Compound; Symmetry; Method; Remark; Result
strontium vanadium molybdenum oxide SrV2MoO8; C2/m; hybrid DFT (HSE06); another spin order may be lower; total spin moment per formula unit 2.00 μB
In2AlN3; Cmc21; DFT (r2SCAN); -; magnetic moment per formula unit 0.00 μB
Al2MgGeN4; Pmn21; hybrid DFT (HSE06); -; magnetic moment per formula unit 0.00 μB
CuGePS; R3m; hybrid DFT (HSE06); -; total spin moment 0.00 μB per formula unit
Ta2Ni9Au intermetallic; P4/mmm; DFT (r2SCAN); -; magnetic moment per formula unit 0.13 μB
SmAg2In intermetallic; I4/mmm; hybrid DFT (HSE06); -; total magnetic moment 0.00 μB per formula unit
cerium cobalt silicide CeCoSi2; Cmcm; DFT (r2SCAN); the magnetic order is undecided; total magnetic moment 0.00 μB/formula unit
strontium zinc iridium oxide Sr3ZnIrO6; C2/c; DFT (r2SCAN); -; total spin moment 1.00 μB per formula unit